compound & space group & theory & remark & result \\
\hline
OsRe3ScSi2 & No. 38 & r²SCAN & - & magnetic moment per formula unit 0.00 μB \\
Ti2Zr2Fe3Li5O15 & No. 15 & r²SCAN & - & magnetic moment 0.00 μB/formula unit \\
Al4CuCe & No. 63 & r²SCAN & - & total spin moment 0.00 μB per formula unit \\
CdPbOCl2 & No. 62 & r²SCAN & - & total magnetic moment per formula unit 0.00 μB \\
Tc2TiO6 & No. 14 & r²SCAN & - & magnetic moment 0.00 μB/formula unit \\
MnLa3O6 & No. 36 & PBE+U & - & total spin moment 4.0 μB/formula unit \\
Fe(H2PO2)3 (iron(III) hypophosphite) & No. 148 & r2SCAN+rVV10 & - & net moment 0.00 μB/formula unit \\
FeYB2 & No. 62 & r²SCAN & - & net magnetic moment per f.u. 0.00 μB \\
CaNi4S2O6 & P-3m1 & HSE06 & another spin order may be lower & net moment per formula unit 2.00 μB \\
AgNi4Pt2Fe5 & No. 25 & vdW-DF2 & another spin order may be lower & magnetic moment 16.67 μB per formula unit \\
CoFe2Si & No. 71 & r²SCAN & - & magnetic moment per formula unit 6.26 μB \\
CuPtF6 & P-1 & PBEsol & - & magnetic moment 1.00 μB per formula unit \\
NpYSb2 & No. 123 & HSE06 & another spin order may be lower & magnetic moment 3.95 μB/formula unit \\
Ni3Sr & No. 59 & r²SCAN & - & total magnetic moment 1.19 μB per formula unit \\
ZrTeS & No. 11 & r2SCAN+rVV10 & - & total spin moment per formula unit 0.00 μB \\
Sn3CrP4 & No. 147 & r2SCAN+rVV10 & the magnetic order is undecided & magnetic moment 2.83 μB/formula unit \\
CdMgAs4 & No. 22 & r²SCAN & - & net magnetic moment per f.u. 0.00 μB \\
Lu3SmO6 & No. 206 & r²SCAN & 4f moments left out & net moment per formula unit 0.00 μB \\
Tl2MoSe4 & C2 & r²SCAN & - & magnetic moment 0.00 μB per formula unit \\
ZnPd3Hf2 & No. 164 & r²SCAN & - & magnetic moment 0.00 μB/formula unit \\
Bi2PtPd & No. 63 & r²SCAN & - & net magnetisation 0.00 μB per formula unit \\
BeP2 (beryllium diphosphide) & No. 15 & r²SCAN & - & net magnetic moment per f.u. 0.00 μB \\
InPtLa3 & No. 11 & r²SCAN & - & magnetic moment per formula unit 0.27 μB \\
NiCsI3 & No. 194 & r2SCAN+rVV10 & - & net magnetic moment 0.00 μB per formula unit \\